Calculated properties

Q: What does r2SCAN give for Mg6Cu7 intermetallic (R-3m)?
A: The nearest neighbours (Cu–Cu) is 2.50 Å and the nearest neighbours (Mg–Cu) is 2.73 Å.

Task: estimate the r2SCAN+rVV10 result for C7H7CeN2O8 (P-1).
Answer: nearest neighbours (O–H) 0.98 Å, nearest neighbours (C–H) 1.08 Å, nearest neighbours (C–O) 1.24 Å, nearest neighbours (C–N) 1.33 Å and nearest neighbours (Ce–O) 2.46 Å

Q: What does r2SCAN give for Ti3V3Sb2 (titanium vanadium antimonide) (Pmm2)?
A: The nearest neighbours (Ti–Ti) is 2.54 Å, the nearest neighbours (Ti–V) is 2.54 Å, the nearest neighbours (V–V) is 2.54 Å, the nearest neighbours (V–Sb) is 2.83 Å and the nearest neighbours (Ti–Sb) is 2.84 Å.

Q: What does r2SCAN give for PdSO4 (C2/c)?
A: The nearest neighbours (S–O) is 1.48 Å and the nearest neighbours (Pd–O) is 2.02 Å.

Q: What does r2SCAN+rVV10 give for Sr2AcPaSb4 (strontium actinium protactinium antimonide) (P2/m)?
A: The nearest neighbours (Pa–Sb) is 3.07 Å, the nearest neighbours (Sr–Sb) is 3.28 Å and the nearest neighbours (Ac–Sb) is 3.31 Å.

Q: What does r2SCAN+rVV10 give for CsLiBeCl4 (cesium lithium beryllium chloride) (P21/m)?
A: The nearest neighbours (Be–Cl) is 1.99 Å, the nearest neighbours (Li–Cl) is 2.35 Å and the nearest neighbours (Cs–Cl) is 3.39 Å.

Task: estimate the r2SCAN result for Cu6OF11 (P1).
Answer: nearest neighbours (Cu–O) 1.82 Å and nearest neighbours (Cu–F) 1.90 Å

Q: What does r2SCAN give for Y3HfAl8 intermetallic (R3m)?
A: The nearest neighbours (Al–Al) is 2.69 Å, the nearest neighbours (Y–Al) is 3.15 Å and the nearest neighbours (Hf–Al) is 3.16 Å.

Task: estimate the r2SCAN+rVV10 result for Tl2PdBr3F (Amm2).
Answer: nearest neighbours (Pd–F) 2.04 Å, nearest neighbours (Pd–Br) 2.39 Å and nearest neighbours (Tl–F) 2.81 Å

Task: estimate the r2SCAN result for Hf3Zr3FeSn2 intermetallic (P-62m).
Answer: nearest neighbours (Zr–Fe) 2.61 Å and nearest neighbours (Hf–Sn) 3.01 Å

Q: What does r2SCAN give for EuCrH5 (europium chromium hydride) (Pnma)?
A: The nearest neighbours (Cr–H) is 1.68 Å and the nearest neighbours (Eu–H) is 2.41 Å.

Q: What does r2SCAN give for Sr3Rh2Ga2 (Pbcm)?
A: The nearest neighbours (Rh–Ga) is 2.56 Å, the nearest neighbours (Sr–Rh) is 3.04 Å and the nearest neighbours (Sr–Ga) is 3.05 Å.

Task: estimate the r2SCAN result for Ca2Ni3PtAs4 (calcium nickel platinum arsenide) (P-4m2).
Answer: nearest neighbours (Ni–As) 2.32 Å, nearest neighbours (Pt–As) 2.50 Å and nearest neighbours (Ca–As) 3.14 Å

Q: What does r2SCAN give for La6Mg23Ge (Fm-3m)?
A: The nearest neighbours (Mg–Mg) is 3.00 Å and the nearest neighbours (La–Ge) is 3.04 Å.

Task: estimate the r2SCAN result for NiRhAuSn intermetallic (F-43m).
Answer: nearest neighbours (Ni–Au) 2.71 Å, nearest neighbours (Ni–Sn) 2.71 Å and nearest neighbours (Rh–Au) 2.71 Å

Task: estimate the r2SCAN result for ZrNbCo intermetallic (Fddd).
Answer: nearest neighbours (Co–Co) 2.56 Å, nearest neighbours (Nb–Co) 2.60 Å and nearest neighbours (Zr–Co) 2.68 Å

Q: What does r2SCAN give for Ir2V4CN (P-3m1)?
A: The nearest neighbours (V–N) is 1.97 Å, the nearest neighbours (V–C) is 1.99 Å and the nearest neighbours (V–Ir) is 2.68 Å.

Q: What does r2SCAN give for V6InGa (Pm-3)?
A: The nearest neighbours (V–V) is 2.39 Å, the nearest neighbours (V–Ga) is 2.74 Å and the nearest neighbours (V–In) is 2.77 Å.

Task: estimate the r2SCAN result for TiTaCAs (P-3m1).
Answer: nearest neighbours (Ti–C) 2.19 Å, nearest neighbours (Ta–C) 2.21 Å and nearest neighbours (Ti–As) 2.61 Å

Q: What does r2SCAN+rVV10 give for BaBr3 (barium bromide) (P21/m)?
A: The nearest neighbours (Br–Br) is 2.85 Å and the nearest neighbours (Ba–Br) is 3.21 Å.

Task: estimate the r2SCAN result for KNpV2O8 (potassium neptunium vanadium oxide) (C2/m).
Answer: nearest neighbours (V–O) 1.61 Å, nearest neighbours (Np–O) 2.07 Å and nearest neighbours (K–O) 2.83 Å

Task: estimate the r2SCAN result for HfFe4Pt intermetallic (F-43m).
Answer: nearest neighbours (Fe–Fe) 2.43 Å, nearest neighbours (Fe–Pt) 2.86 Å and nearest neighbours (Hf–Fe) 2.86 Å

Task: estimate the r2SCAN result for Mg2HfRh4Ga intermetallic (P4/mmm).
Answer: nearest neighbours (Mg–Rh) 2.65 Å, nearest neighbours (Rh–Ga) 2.65 Å and nearest neighbours (Hf–Rh) 2.72 Å

Q: What does r2SCAN give for Sr8MgPt2 intermetallic (C2/m)?
A: The nearest neighbours (Sr–Pt) is 3.17 Å and the nearest neighbours (Sr–Mg) is 3.63 Å.

Q: What does r2SCAN give for TaH (Cccm)?
A: The nearest neighbours (Ta–H) is 1.92 Å.

Q: What does r2SCAN give for BaSn(BO3)2 (R-3)?
A: The nearest neighbours (B–O) is 1.38 Å, the nearest neighbours (Sn–O) is 2.05 Å and the nearest neighbours (Ba–O) is 2.72 Å.

Q: What does r2SCAN+rVV10 give for K2CsBAs2 (C2/c)?
A: The nearest neighbours (B–As) is 1.87 Å, the nearest neighbours (K–B) is 3.14 Å and the nearest neighbours (Cs–B) is 3.44 Å.

Q: What does r2SCAN give for Rb3AsO3S (P21/m)?
A: The nearest neighbours (As–O) is 1.69 Å, the nearest neighbours (As–S) is 2.20 Å and the nearest neighbours (Rb–O) is 2.71 Å.

Task: estimate the r2SCAN+rVV10 result for Tl3SmSc2Te6 (thallium samarium scandium telluride) (C2/m).
Answer: nearest neighbours (Sc–Te) 2.95 Å, nearest neighbours (Sm–Te) 3.10 Å and nearest neighbours (Tl–Te) 3.35 Å

Task: estimate the r2SCAN result for RbPd2S3 (rubidium palladium sulfide) (R-3m).
Answer: nearest neighbours (Pd–S) 2.35 Å and nearest neighbours (Rb–S) 3.43 Å

Task: estimate the r2SCAN result for Ni6Ge2Si (P-62m).
Answer: nearest neighbours (Ni–Si) 2.24 Å and nearest neighbours (Ni–Ge) 2.32 Å

Task: estimate the r2SCAN+rVV10 result for C13H10ClNO (P-1).
Answer: nearest neighbours (H–N) 1.02 Å, nearest neighbours (C–H) 1.08 Å, nearest neighbours (C–O) 1.23 Å, nearest neighbours (C–C) 1.38 Å and nearest neighbours (C–Cl) 1.74 Å